α-GaAgO2 in R-3m, #166 was studied in DFT (r2SCAN), where its volume of the unit cell (hexagonal axes, 12 atoms) equals 144.2 Å³. Within PET-OMAD-S (machine-learned potential), ordered Sn0.25Ge0.75 in Cc, #9 is found to have a unit cell volume of 372.0 Å³ and a number of atoms in the cell of 16. Within DFT (PBEsol), La2O2Te in I4/mmm, #139 is found to have a unit-cell volume (10 atoms) of 215.5 Å³ and a volume per atom of 21.55 Å³. ordered AsTe0.5Se0.5 in P2_1/m, #11 was studied in vdW-DF-cx, where its cell volume equals 196.9 Å³, its number of atoms in the cell equals 8 and its volume per atom equals 24.61 Å³.